crystal  space group  method  result
K3AuO (potassium auride oxide)  Pm-3m  SevenNet-0 (machine-learned potential)  unit cell volume 151.1 Å³; number of atoms in the cell 5
C15 Ir2La  -  DFT (PBE)  unit cell volume 462.9 Å³; number of atoms in the cell 24
MoN2Zr  R-3m  DFT (PBE)  unit-cell volume (hexagonal axes, Z = 3) 132.8 Å³
Hf3Zr2  R-3m  PET-OMat-S (machine-learned potential)  volume of the unit cell (hexagonal axes, 15 atoms) 337.2 Å³
GeS2Sb2Te2  Imm2  DFT (PBE)  cell volume V 441.5 Å³; number of formula units Z 2
Al2N3Ta  P3m1  DFT (r2SCAN)  unit-cell volume (Z = 1) 63.30 Å³
Tl2MnBrCl5  I4mm  PET-OMat-S (machine-learned potential)  conventional cell volume 508.6 Å³; number of formula units Z 2
Cu2In2Sb  C2/m  MACE-MPA-0 (machine-learned potential)  cell volume (Z = 2) 210.4 Å³
Bi2ClSe  R-3m  r²SCAN+rVV10  conventional cell volume (hexagonal axes) 748.3 Å³; number of formula units Z 6
CoPtCu  P3m1  PET-OMat-S (machine-learned potential)  cell volume (3 atoms) 39.33 Å³
B2 NbRu  Pm-3m  DFT (PBE)  unit cell volume (2 atoms) 31.96 Å³
Cs2IPRb2  R-3m  PET-MAD-S 1.6 (machine-learned potential)  unit cell volume (hexagonal axes, Z = 3) 976.7 Å³; volume per atom 54.26 Å³